DFT results

[r2SCAN] Sr3PtO6 in No. 148: net magnetic moment μ = 0.20 Bohr magnetons per atom
[r2SCAN] Sc2TaMn5B2 in P4/mbm: net magnetic moment μ = 0.97 Bohr magnetons per atom
[r2SCAN] Na2Pd9Hg in No. 123 (remark: the magnetic order is undecided): net magnetic moment μ = 0.09 Bohr magnetons per atom
[r2SCAN] HfRhIr2 in No. 123: net magnetic moment μ = 0.00 Bohr magnetons per atom
[r²SCAN+U] triclinic NaTiSi2O6: net magnetic moment μ = 0.00 Bohr magnetons per atom
[HSEsol] La12OsMo11N36 in No. 1: net magnetic moment μ = 0.00 Bohr magnetons per atom
[HSEsol] Ag8Cd3Zn12Ga8SnS32 in No. 1: net magnetic moment μ = 0.00 Bohr magnetons per atom
[HSE06] MgSnAsP in No. 24: net magnetic moment μ = 0.00 Bohr magnetons per atom
[r2SCAN] Ti3V3Sb2 in R32: net magnetic moment μ = 0.00 Bohr magnetons per atom
[r²SCAN+rVV10] SiC6As2H18Cl4 in No. 14: net magnetic moment μ = 0.00 Bohr magnetons per atom
[r2SCAN] Gd2NiP2 in No. 194 (remark: the magnetic order is undecided): net magnetic moment μ = 2.84 Bohr magnetons per atom
[r²SCAN+U] VB2O4 in No. 15: net magnetic moment μ = 0.00 Bohr magnetons per atom
[r2SCAN] CaCePt4 in No. 216: net magnetic moment μ = 0.00 Bohr magnetons per atom
[r²SCAN+U] NiCoMnF6 in No. 102: net magnetic moment μ = 0.00 Bohr magnetons per atom
[r²SCAN+rVV10] Cs2KNbBr6 in C2/m: net magnetic moment μ = 0.20 Bohr magnetons per atom
[r²SCAN+rVV10] RbTiPo2 in No. 15: net magnetic moment μ = 0.00 Bohr magnetons per atom
[HSE06] Mg2Mn2S3Te in No. 8, up-up-down magnetic order: net magnetic moment μ = 0.42 Bohr magnetons per atom
[PBEsol+U] Cu2NiZrO4 in P2/m: net magnetic moment μ = 0.25 Bohr magnetons per atom
[r²SCAN+rVV10] V3WSe8 in No. 8: net magnetic moment μ = 0.00 Bohr magnetons per atom
[r2SCAN] VMoMn4 in No. 5: net magnetic moment μ = 0.00 Bohr magnetons per atom
[r²SCAN+rVV10] YTaF8 in C2/c: net magnetic moment μ = 0.00 Bohr magnetons per atom
[r2SCAN] Sm4Ni6Si6I in No. 115 (remark: 4f moments left out): net magnetic moment μ = 0.00 Bohr magnetons per atom
[r2SCAN] Mg2OsRuO8 in P2: net magnetic moment μ = 0.16 Bohr magnetons per atom
[PBEsol] Co2Ni7, film, in (11-20) orientation,, ≈8-Å-thick layer, film plane {211} in the underlying cubic frame: net magnetic moment μ = 0.90 Bohr magnetons per atom
[HSE06] CoNiCu3, (11-20) film, about 7 Å thick: net magnetic moment μ = 0.57 Bohr magnetons per atom
[r²SCAN+rVV10] K3Li2Ag4Sb3S12 in No. 82: net magnetic moment μ = 0.00 Bohr magnetons per atom
[r²SCAN+rVV10] Ca6Bi3O in Cmc21 (remark: the magnetic order is undecided): net magnetic moment μ = 0.06 Bohr magnetons per atom
[r2SCAN] MnAg3Au4 in No. 139: net magnetic moment μ = 0.56 Bohr magnetons per atom
[r²SCAN+U] CuSn(PO4)2 in No. 11: net magnetic moment μ = 0.00 Bohr magnetons per atom
[optB86b-vdW] ScNi2 in Fd-3m: net magnetic moment μ = 0.00 Bohr magnetons per atom
[MS-PBEl] LiTl2TiCl6 in No. 164: net magnetic moment μ = 0.10 Bohr magnetons per atom
[r2SCAN] Bi3(O2)(PO4)3 in No. 5: net magnetic moment μ = 0.10 Bohr magnetons per atom